{"formula": "BiSbSeTe₂", "sg": "R3̄m", "xc": "rev-vdW-DF2", "enthalpy of formation [eV per atom]": -0.25}
{"formula": "Hf2Co7", "sg": "Fmmm", "case": "(113) surface", "xc": "r2SCAN meta-GGA", "specific surface energy [J/m2]": 2.51}
{"formula": "SrMgH₄", "sg": "Cmc2₁", "xc": "r2SCAN meta-GGA", "net magnetic moment μ [μB per atom]": 0.00}
{"formula": "ordered Mg₀.₁₂₅Cd₀.₈₇₅Te", "sg": "F4̄3m", "case": "Fe_{Mg} defect", "xc": "r2SCAN+rVV10 with HSE06 band edges", "(+/0) level relative to the valence band maximum [eV]": 0.48, "donor ionization energy (+/0) [eV]": 1.28, "acceptor ionization energy (0/-) [eV]": 1.69, "(0/-) level's depth below the conduction band minimum [eV]": 0.07}